At the DFT (r2SCAN) level, Th2Zr3Si4 (No. 14) shows a unit cell volume (Z = 2) of 380.3 Å³.

According to EAM (force field), FeCo2Pd (No. 123) has a unit cell volume (4 atoms) of 49.48 Å³.

At the PET-OMAD-S (machine-learned potential) level, LaPt2Ga2 (P4/nmm) shows a volume of the unit cell of 189.9 Å³ and a number of formula units Z of 2.

At the rVV10 level, C18H12N4 (No. 2) shows a conventional cell volume (Z = 1) of 357.6 Å³.

According to DFT (PBEsol), Fr2AgAsCl6 (Fm-3m) has a unit cell volume of 1108 Å³, a number of formula units Z of 4 and a volume per atom of 27.70 Å³.

According to MACE-MPA-0 (machine-learned potential), HfSb2 (No. 62) has a cell volume V (12 atoms) of 281.0 Å³.

According to DFT (r2SCAN), Ru3Ni2Cu (No. 99) has a unit cell volume (6 atoms) of 74.18 Å³ and a volume per atom of 12.36 Å³.

At the PET-OMat-S (machine-learned potential) level, Ru2CoNi (No. 187) shows a volume of the unit cell (Z = 1) of 49.46 Å³.

At the hybrid DFT (HSE06) level, Hf7TiO16 (No. 1) shows a unit cell volume of 265.2 Å³ and a number of atoms in the cell of 24.

According to DFT (PBE), Y3AlO6 (No. 8) has a cell volume of 268.1 Å³ and a number of formula units Z of 2.

According to WC, InGa3Al2As4N2 (No. 8) has a unit cell volume (24 atoms) of 459.5 Å³.

At the MS1 level, Ba2GaNbO6 (No. 225) shows a unit cell volume (Z = 4) of 528.9 Å³.

According to r2SCAN+rVV10, Na2Tb3Mg2B4 (No. 164) has a volume of the conventional unit cell of 213.8 Å³, a number of formula units Z of 1 and a volume per atom of 19.44 Å³.

According to PET-MAD-S 1.6 (machine-learned potential), anti-B-sesquioxide-type Mg3N2 (No. 12) has a unit-cell volume (30 atoms) of 344.3 Å³.

According to DFT (r2SCAN), SrLuCuS2Se (No. 63) has a conventional cell volume (Z = 4) of 538.2 Å³ and a volume per atom of 22.42 Å³.

At the DFT (r2SCAN) level, Zr2FeRh (No. 123) shows a unit cell volume (4 atoms) of 68.08 Å³.

At the r2SCAN+U level, PbHfV2O8 (No. 82) shows a cell volume of 285.4 Å³ and a number of atoms in the cell of 24.

According to DFT (PBE), fcc Sc has a unit cell volume of 98.60 Å³ and a number of atoms in the cell of 4.

At the DFT (r2SCAN) level, rutile-type BeF2 shows a conventional cell volume of 45.47 Å³ and a number of formula units Z of 2.

At the DFT (r2SCAN) level, Ti8VCr3Sn4 (No. 215) shows a unit-cell volume of 277.0 Å³ and a number of formula units Z of 1.

According to B3LYP+SOC, CsAgC2 (No. 123) has a unit cell volume of 130.6 Å³ and a number of atoms in the cell of 4.

According to LAK, AlGaSi2O6 (P31m) has a unit cell volume of 115.1 Å³ and a number of formula units Z of 1.

At the DFT (LDA) level, CaRu2Ga3 (No. 191) shows a volume of the conventional unit cell (6 atoms) of 99.98 Å³.

At the r2SCANh level, HfZr2N4 (Cmcm) shows a unit-cell volume (28 atoms) of 338.8 Å³ and a volume per atom of 12.10 Å³.